Computed values

InMn2Rh3 in P4/mmm, #123
functional: MS1
remark: another spin order may be lower
total magnetic moment: 8.69 μB/formula unit

LiGa in Pm-3m, #221
functional: r²SCAN
total magnetic moment: 0.00 μB/formula unit

CsAgCrF6 in Imma, #74
functional: r²SCAN+rVV10
total magnetic moment: 2.00 μB/formula unit

MgZn3O4 in Pmc2_1, #26
functional: r²SCAN+rVV10
total magnetic moment: 0.00 μB/formula unit

Bi2NiScO6 in Pc, #7
functional: r²SCAN+U
total magnetic moment: 0.00 μB/formula unit

corundum-type V2O3 in R-3c, #167
functional: SCAN
remark: in its own antiferromagnetic order
total magnetic moment: 0.00 μB/formula unit

Cs3FeCl5 in I4/mcm
functional: r²SCAN+U+rVV10
remark: the magnetic order is undecided
total magnetic moment: 4.00 μB/formula unit

La2Rh3Bi in R-3m, #166
functional: r²SCAN+rVV10
total magnetic moment: 0.00 μB/formula unit